Calculated properties

At the r2SCAN with spin–orbit coupling level, CoGa$_3$ (P4$_2$/mnm, #136) (remark: The undoped crystal's own electrons and holes change the coefficient by 10 μV/K or more up to 10²¹ per cm³ at 300 K, up to 10²¹ at 600 K and up to 10²¹ at 900 K, and the second set's often at heavier doping and lower temperature too. Those values, of which some even have their sign reversed, hang on the overlap, and on giving electrons and holes the same relaxation time) shows a Seebeck coefficient at zero doping and 300 K with 1/τ(E) ∝ DOS(E) of -19 uV/K, a Seebeck coefficient at zero doping and 600 K with 1/τ(E) ∝ DOS(E) of -34 uV/K and a Seebeck coefficient at zero doping and 900 K with 1/τ(E) ∝ DOS(E) of -40 uV/K.
According to HSE06 with spin–orbit coupling, GeP$_2$Se$_6$ (R3, #146) has a Seebeck coefficient at zero doping and 600 K with 1/τ(E) ∝ DOS(E) of -796 uV/K and a Seebeck coefficient at zero doping and 900 K with 1/τ(E) ∝ DOS(E) of -516 uV/K.
According to HSE06 with spin–orbit coupling, LaYZn2As2O2 (No. 99) has a Seebeck coefficient at zero doping and 900 K with 1/τ(E) ∝ DOS(E) of -542 uV/K.
According to HSE06 with spin–orbit coupling, InSe$_2$ (C2/m, #12) has a Seebeck coefficient at zero doping and 600 K with 1/τ(E) ∝ DOS(E) of -715 uV/K and a Seebeck coefficient at zero doping and 900 K with 1/τ(E) ∝ DOS(E) of -475 uV/K.
At the HSE06 with spin–orbit coupling level, Cs2PdI2Br4 (I4/mmm) shows a Seebeck coefficient at zero doping and 600 K with 1/τ(E) ∝ DOS(E) of -838 uV/K and a Seebeck coefficient at zero doping and 900 K with 1/τ(E) ∝ DOS(E) of -604 uV/K.
At the r2SCAN with spin–orbit coupling level, TiRuIrGa (F-43m) (remark: The undoped crystal's own electrons and holes change the coefficient by 10 μV/K or more up to 10¹⁹ per cm³ at 300 K, up to 10²⁰ at 600 K and up to 10²⁰ at 900 K, and the second set's often at heavier doping and lower temperature too. Those values hang on the gap, and on giving electrons and holes the same relaxation time. HSE06 gives these bands a gap of 0.52 eV) shows a Seebeck coefficient at zero doping and 300 K with 1/τ(E) ∝ DOS(E) of 133 uV/K, a Seebeck coefficient at zero doping and 600 K with 1/τ(E) ∝ DOS(E) of 112 uV/K and a Seebeck coefficient at zero doping and 900 K with 1/τ(E) ∝ DOS(E) of 99 uV/K.
At the r2SCAN with spin–orbit coupling level, ZnMoN$_2$ (P6$_3$/mmc, #194) (remark: The undoped crystal's own electrons and holes change the coefficient by 10 μV/K or more up to 10¹⁹ per cm³ at 600 K and up to 10¹⁹ at 900 K, and the second set's often at heavier doping and lower temperature too. Those values, of which some even have their sign reversed, hang on the gap, and on giving electrons and holes the same relaxation time. r2SCAN usually makes a gap too narrow. HSE06 gives these bands a gap of 0.98 eV) shows a Seebeck coefficient at zero doping and 300 K with 1/τ(E) ∝ DOS(E) of 347 uV/K, a Seebeck coefficient at zero doping and 600 K with 1/τ(E) ∝ DOS(E) of 200 uV/K and a Seebeck coefficient at zero doping and 900 K with 1/τ(E) ∝ DOS(E) of 156 uV/K.
At the r2SCAN with spin–orbit coupling level, Sb$_3$SeS$_3$ (P-1, #2) (remark: The undoped crystal's own electrons and holes change the coefficient by 10 μV/K or more up to 10²¹ per cm³ at 300 K, up to 10²¹ at 600 K and up to 10²¹ at 900 K, and the second set's often at heavier doping and lower temperature too. Those values, of which some even have their sign reversed, hang on the overlap, and on giving electrons and holes the same relaxation time. r2SCAN can close a real gap. HSE06 gives these bands no gap) shows a Seebeck coefficient at zero doping and 300 K with 1/τ(E) ∝ DOS(E) of -2 uV/K, a Seebeck coefficient at zero doping and 600 K with 1/τ(E) ∝ DOS(E) of -10 uV/K and a Seebeck coefficient at zero doping and 900 K with 1/τ(E) ∝ DOS(E) of -16 uV/K.
According to r2SCAN with spin–orbit coupling, CaBi2Te4 (R-3m) (remark: The undoped crystal's own electrons and holes change the coefficient by 10 μV/K or more up to 10¹⁸ per cm³ at 300 K, up to 10¹⁹ at 600 K and up to 10²⁰ at 900 K, and the second set's often at heavier doping and lower temperature too. Those values, of which some even have their sign reversed, hang on the gap, and on giving electrons and holes the same relaxation time. r2SCAN usually makes a gap too narrow. HSE06 gives these bands a gap of 0.16 eV) has a Seebeck coefficient at zero doping and 900 K with 1/τ(E) ∝ DOS(E) of -58 uV/K.
At the r2SCAN with spin–orbit coupling level, CuBSeS (Cc, #9) shows a Seebeck coefficient at zero doping and 900 K with 1/τ(E) ∝ DOS(E) of -632 uV/K.
According to r2SCAN with spin–orbit coupling, YBi$_2$O$_4$F (P4/mmm, #123) has a Seebeck coefficient at zero doping and 900 K with 1/τ(E) ∝ DOS(E) of -862 uV/K.
According to r2SCAN with spin–orbit coupling, BaNbO$_3$ (P6$_3$/mmc, #194) (remark: The undoped crystal's own electrons and holes change the coefficient by 10 μV/K or more up to 10¹⁹ per cm³ at 300 K, up to 10²⁰ at 600 K and up to 10²⁰ at 900 K, and the second set's often at heavier doping and lower temperature too. Those values hang on the gap, and on giving electrons and holes the same relaxation time. r2SCAN usually makes a gap too narrow. HSE06 gives these bands a gap of 0.84 eV) has a Seebeck coefficient at zero doping and 300 K with 1/τ(E) ∝ DOS(E) of 42 uV/K, a Seebeck coefficient at zero doping and 600 K with 1/τ(E) ∝ DOS(E) of 49 uV/K and a Seebeck coefficient at zero doping and 900 K with 1/τ(E) ∝ DOS(E) of 49 uV/K.
According to HSE06 with spin–orbit coupling, 1T-HfTe2 (P-3m1) has a Seebeck coefficient at zero doping and 300 K with 1/τ(E) ∝ DOS(E) of 26 uV/K, a Seebeck coefficient at zero doping and 600 K with 1/τ(E) ∝ DOS(E) of 51 uV/K and a Seebeck coefficient at zero doping and 900 K with 1/τ(E) ∝ DOS(E) of 50 uV/K.
At the r2SCAN with spin–orbit coupling level, Sc$_2$Te$_3$ (P-31c, #163) (remark: The undoped crystal's own electrons and holes change the coefficient by 10 μV/K or more up to 10¹⁸ per cm³ at 300 K, up to 10¹⁹ at 600 K and up to 10²⁰ at 900 K, and the second set's often at heavier doping and lower temperature too. Those values hang on the gap, and on giving electrons and holes the same relaxation time. r2SCAN usually makes a gap too narrow. HSE06 gives these bands a gap of 0.54 eV) shows a Seebeck coefficient at zero doping and 300 K with 1/τ(E) ∝ DOS(E) of 286 uV/K, a Seebeck coefficient at zero doping and 600 K with 1/τ(E) ∝ DOS(E) of 165 uV/K and a Seebeck coefficient at zero doping and 900 K with 1/τ(E) ∝ DOS(E) of 129 uV/K.
According to r2SCAN with spin–orbit coupling, B20 CoSi (P213) (remark: The undoped crystal's own electrons and holes change the coefficient by 10 μV/K or more up to 10²¹ per cm³ at 300 K, up to 10²¹ at 600 K and up to 10²¹ at 900 K, and the second set's often at heavier doping and lower temperature too. Those values, of which some even have their sign reversed, hang on the overlap, and on giving electrons and holes the same relaxation time. HSE06 gives these bands no gap) has a Seebeck coefficient at zero doping and 300 K with 1/τ(E) ∝ DOS(E) of -84 uV/K, a Seebeck coefficient at zero doping and 600 K with 1/τ(E) ∝ DOS(E) of -69 uV/K and a Seebeck coefficient at zero doping and 900 K with 1/τ(E) ∝ DOS(E) of -66 uV/K.
At the r2SCAN with spin–orbit coupling level, LiLa4CuO8 (Cmmm) (remark: The undoped crystal's own electrons and holes change the coefficient by 10 μV/K or more up to 10¹⁹ per cm³ at 900 K, and the second set's often at heavier doping and lower temperature too. Those values hang on the gap, and on giving electrons and holes the same relaxation time. r2SCAN usually makes a gap too narrow. HSE06 gives these bands a gap of 2.64 eV) shows a Seebeck coefficient at zero doping and 600 K with 1/τ(E) ∝ DOS(E) of -147 uV/K and a Seebeck coefficient at zero doping and 900 K with 1/τ(E) ∝ DOS(E) of -232 uV/K.
According to HSE06 with spin–orbit coupling, BiInSe$_2$ (R3m, #160) has a Seebeck coefficient at zero doping and 300 K with 1/τ(E) ∝ DOS(E) of 10 uV/K, a Seebeck coefficient at zero doping and 600 K with 1/τ(E) ∝ DOS(E) of -28 uV/K and a Seebeck coefficient at zero doping and 900 K with 1/τ(E) ∝ DOS(E) of -37 uV/K.
According to r2SCAN with spin–orbit coupling, spinel HgIn$_2$S$_4$ (remark: The undoped crystal's own electrons and holes change the coefficient by 10 μV/K or more up to 10¹⁹ per cm³ at 900 K, and the second set's often at heavier doping and lower temperature too. Those values hang on the gap, and on giving electrons and holes the same relaxation time. r2SCAN usually makes a gap too narrow. HSE06 gives these bands a gap of 1.42 eV) has a Seebeck coefficient at zero doping and 600 K with 1/τ(E) ∝ DOS(E) of -655 uV/K and a Seebeck coefficient at zero doping and 900 K with 1/τ(E) ∝ DOS(E) of -398 uV/K.
At the r2SCAN with spin–orbit coupling level, Sb$_2$Te$_3$ (C2/m, #12) (remark: The undoped crystal's own electrons and holes change the coefficient by 10 μV/K or more up to 10¹⁹ per cm³ at 600 K and up to 10²⁰ at 900 K, and the second set's often at heavier doping and lower temperature too. Those values, of which some even have their sign reversed, hang on the gap, and on giving electrons and holes the same relaxation time. r2SCAN usually makes a gap too narrow. HSE06 gives these bands a gap of 0.38 eV) shows a Seebeck coefficient at zero doping and 300 K with 1/τ(E) ∝ DOS(E) of -8 uV/K, a Seebeck coefficient at zero doping and 600 K with 1/τ(E) ∝ DOS(E) of -31 uV/K and a Seebeck coefficient at zero doping and 900 K with 1/τ(E) ∝ DOS(E) of -55 uV/K.
According to r2SCAN with spin–orbit coupling, AlSiSe (R-3m, #166) has a Seebeck coefficient at zero doping and 900 K with 1/τ(E) ∝ DOS(E) of 262 uV/K.
At the r2SCAN with spin–orbit coupling level, AsTe (P-3m1, #164) (remark: The undoped crystal's own electrons and holes change the coefficient by 10 μV/K or more up to 10¹⁹ per cm³ at 300 K, up to 10²⁰ at 600 K and up to 10²⁰ at 900 K, and the second set's often at heavier doping and lower temperature too. Those values, of which some even have their sign reversed, hang on the overlap, and on giving electrons and holes the same relaxation time. r2SCAN can close a real gap) shows a Seebeck coefficient at zero doping and 300 K with 1/τ(E) ∝ DOS(E) of 32 uV/K, a Seebeck coefficient at zero doping and 600 K with 1/τ(E) ∝ DOS(E) of 11 uV/K and a Seebeck coefficient at zero doping and 900 K with 1/τ(E) ∝ DOS(E) of 2 uV/K.
At the r2SCAN with spin–orbit coupling level, Sr$_2$CaP$_4$ (Fdd2, #43) (remark: The undoped crystal's own electrons and holes change the coefficient by 10 μV/K or more up to 10¹⁸ per cm³ at 900 K, and the second set's often at heavier doping and lower temperature too. Those values hang on the gap, and on giving electrons and holes the same relaxation time. r2SCAN usually makes a gap too narrow. HSE06 gives these bands a gap of 1.50 eV) shows a Seebeck coefficient at zero doping and 600 K with 1/τ(E) ∝ DOS(E) of -843 uV/K and a Seebeck coefficient at zero doping and 900 K with 1/τ(E) ∝ DOS(E) of -555 uV/K.
According to r2SCAN with spin–orbit coupling, Ag$_2$SnTe$_2$Se (Cmc2$_1$, #36) (remark: The undoped crystal's own electrons and holes change the coefficient by 10 μV/K or more up to 10¹⁹ per cm³ at 300 K, up to 10²⁰ at 600 K and up to 10²⁰ at 900 K, and the second set's often at heavier doping and lower temperature too. Those values, of which some even have their sign reversed, hang on the gap, and on giving electrons and holes the same relaxation time. r2SCAN usually makes a gap too narrow. HSE06 gives these bands a gap of 0.37 eV) has a Seebeck coefficient at zero doping and 300 K with 1/τ(E) ∝ DOS(E) of -166 uV/K, a Seebeck coefficient at zero doping and 600 K with 1/τ(E) ∝ DOS(E) of -83 uV/K and a Seebeck coefficient at zero doping and 900 K with 1/τ(E) ∝ DOS(E) of -65 uV/K.
At the r2SCAN with spin–orbit coupling level, As$_2$Te$_2$Se (R-3m, #166) (remark: The undoped crystal's own electrons and holes change the coefficient by 10 μV/K or more up to 10¹⁸ per cm³ at 600 K and up to 10¹⁹ at 900 K, and the second set's often at heavier doping and lower temperature too. Those values, of which some even have their sign reversed, hang on the gap, and on giving electrons and holes the same relaxation time. r2SCAN usually makes a gap too narrow. HSE06 gives these bands a gap of 0.61 eV) shows a Seebeck coefficient at zero doping and 300 K with 1/τ(E) ∝ DOS(E) of -689 uV/K, a Seebeck coefficient at zero doping and 600 K with 1/τ(E) ∝ DOS(E) of -331 uV/K and a Seebeck coefficient at zero doping and 900 K with 1/τ(E) ∝ DOS(E) of -216 uV/K.
According to HSE06 with spin–orbit coupling, SbAsSe$_3$ (P2$_1$/m, #11) has a Seebeck coefficient at zero doping and 300 K with 1/τ(E) ∝ DOS(E) of -869 uV/K, a Seebeck coefficient at zero doping and 600 K with 1/τ(E) ∝ DOS(E) of -427 uV/K and a Seebeck coefficient at zero doping and 900 K with 1/τ(E) ∝ DOS(E) of -274 uV/K.
According to r2SCAN with spin–orbit coupling, Ag$_3$In(AsO$_4$)$_2$ (C2/m, #12) (remark: The undoped crystal's own electrons and holes change the coefficient by 10 μV/K or more up to 10¹⁸ per cm³ at 600 K and up to 10¹⁹ at 900 K, and the second set's often at heavier doping and lower temperature too. Those values, of which some even have their sign reversed, hang on the gap, and on giving electrons and holes the same relaxation time. r2SCAN usually makes a gap too narrow. HSE06 gives these bands a gap of 2.00 eV) has a Seebeck coefficient at zero doping and 600 K with 1/τ(E) ∝ DOS(E) of -638 uV/K and a Seebeck coefficient at zero doping and 900 K with 1/τ(E) ∝ DOS(E) of -416 uV/K.
According to HSE06 with spin–orbit coupling, MgTiRhAl (F-43m) has a Seebeck coefficient at zero doping and 600 K with 1/τ(E) ∝ DOS(E) of -603 uV/K and a Seebeck coefficient at zero doping and 900 K with 1/τ(E) ∝ DOS(E) of -391 uV/K.
According to HSE06 with spin–orbit coupling, SbSe (Imm2, #44) has a Seebeck coefficient at zero doping and 300 K with 1/τ(E) ∝ DOS(E) of -4 uV/K, a Seebeck coefficient at zero doping and 600 K with 1/τ(E) ∝ DOS(E) of 31 uV/K and a Seebeck coefficient at zero doping and 900 K with 1/τ(E) ∝ DOS(E) of 27 uV/K.
At the r2SCAN with spin–orbit coupling level, SrSbSe$_2$F (P4/nmm, #129) (remark: The undoped crystal's own electrons and holes change the coefficient by 10 μV/K or more up to 10¹⁹ per cm³ at 300 K, up to 10¹⁹ at 600 K and up to 10²⁰ at 900 K, and the second set's often at heavier doping and lower temperature too. Those values, of which some even have their sign reversed, hang on the gap, and on giving electrons and holes the same relaxation time. r2SCAN usually makes a gap too narrow. HSE06 gives these bands a gap of 0.06 eV) shows a Seebeck coefficient at zero doping and 300 K with 1/τ(E) ∝ DOS(E) of 51 uV/K, a Seebeck coefficient at zero doping and 600 K with 1/τ(E) ∝ DOS(E) of 53 uV/K and a Seebeck coefficient at zero doping and 900 K with 1/τ(E) ∝ DOS(E) of 45 uV/K.
According to r2SCAN with spin–orbit coupling, SrCu$_2$O$_4$ (I4$_1$/a, #88) (remark: The undoped crystal's own electrons and holes change the coefficient by 10 μV/K or more up to 10¹⁸ per cm³ at 600 K and up to 10¹⁹ at 900 K, and the second set's often at heavier doping and lower temperature too. Those values, of which some even have their sign reversed, hang on the gap, and on giving electrons and holes the same relaxation time. r2SCAN usually makes a gap too narrow. HSE06 gives these bands a gap of 2.30 eV; The holes are so heavy that they may hop rather than move in bands, which the calculation assumes) has a Seebeck coefficient at zero doping and 600 K with 1/τ(E) ∝ DOS(E) of -676 uV/K and a Seebeck coefficient at zero doping and 900 K with 1/τ(E) ∝ DOS(E) of -425 uV/K.
At the HSE06 with spin–orbit coupling level, AuGaO$_2$ (R-3m, #166) shows a Seebeck coefficient at zero doping and 600 K with 1/τ(E) ∝ DOS(E) of -685 uV/K and a Seebeck coefficient at zero doping and 900 K with 1/τ(E) ∝ DOS(E) of -490 uV/K.
According to HSE06 with spin–orbit coupling, YCuHfS$_4$ (Imma, #74) has a Seebeck coefficient at zero doping and 600 K with 1/τ(E) ∝ DOS(E) of -636 uV/K and a Seebeck coefficient at zero doping and 900 K with 1/τ(E) ∝ DOS(E) of -473 uV/K.